- ZrTiSe2Te2 (P2/m), sheet, 2 layers: r2SCAN+D3(BJ) energy of cleavage 0.40 J/m²
- manganese disulphide (P-3m1, trigonal), two-dimensional (2D) nanosheet, 1 layer: LDA energy of cleavage 0.32 J/m²
- C3NH5Br (P-1, triclinic), two-dimensional (2D) nanosheet, 1 layer: rVV10 energy of cleavage 0.33 J/m²
- PtTeSe4 (P-1), sheet, 2 layers: r2SCAN+D3(BJ) energy of cleavage 0.40 J/m²
- Pt3SnS4Se4 (Cm, monoclinic), two-dimensional (2D) nanosheet, 2 layers: rVV10 energy of cleavage 0.43 J/m²
- Li2TeI6 (R-3, rhombohedral), two-dimensional (2D) nanosheet, 1 layer: HSE06+D3 energy of cleavage 0.13 J/m²
- WTaS4 (Pmmn, orthorhombic), two-dimensional (2D) nanosheet, 2 layers: rVV10 energy of cleavage 0.49 J/m²
- Pt3TeS4Se (R3), sheet, 1 layer: rVV10 energy of cleavage 0.53 J/m²